Computed values

- Cu5Au3 [Cmmm, no. 65]: DFT (r2SCAN) magnetic moment 0.00 μB per formula unit
- B2 RhAl [Pm-3m, no. 221]: DFT (r2SCAN) magnetic moment 0.00 μB/formula unit
- Ni3O4 [C2/m]: r2SCAN+U total magnetic moment 0.00 μB per formula unit
- AlTaO4 [I41/a, no. 88]: DFT (r2SCAN) net magnetic moment 0.00 μB/formula unit
- PuGa2 [P6/mmm]: DFT (r2SCAN) total spin moment per formula unit 5.62 μB
- ZrCoAs [Pnma, no. 62]: DFT-LDA net magnetic moment 0.00 μB per formula unit
- SrNiTeO6 [P6322, no. 182]: r2SCAN+U magnetic moment 0.00 μB/formula unit
- CaW15Rh48 [Fmm2, no. 42]: DFT (r2SCAN) magnetic moment per formula unit 0.00 μB